Computed values

Calculations on Ba2MnGaSe5 (Cmc21, orthorhombic) with r2SCAN+rVV10 yield a cell volume V (36 atoms) of 987.1 Å³.
Calculations on CsNaMgSe2 (I-4m2, tetragonal) with vdW-DF3-opt2 yield a cell volume V of 295.1 Å³ and a number of formula units Z of 2.
With HSE06+D3(BJ), we obtain for SnTe2 (P42/nmc, tetragonal) a cell volume V (Z = 2) of 204.7 Å³.
With MACE-MPA-0 (machine-learned potential), we obtain for Ti7Pb4 (R-3m, rhombohedral) a cell volume V (hexagonal axes) of 657.4 Å³ and a number of atoms in the cell of 33.
Calculations on zinc blende SiGe (F-43m, cubic) with GFN1-xTB (tight binding) yield a cell volume V of 185.2 Å³, a number of formula units Z of 4 and a volume per atom of 23.14 Å³.
Calculations on VCo3GeSi3 (R3) with DFT-PBE yield a cell volume V (hexagonal axes) of 289.3 Å³ and a number of atoms in the cell of 24.
With DFT-r2SCAN, we obtain for NbMnAs (P-62m, hexagonal) (remark: not the ground state; doubtful) a cell volume V (9 atoms) of 138.9 Å³ and a volume per atom of 15.43 Å³.
Calculations on Mg2LaCo9 (R-3m, rhombohedral) with PET-OMat-S (machine-learned potential) yield a cell volume V (hexagonal axes, Z = 3) of 500.1 Å³.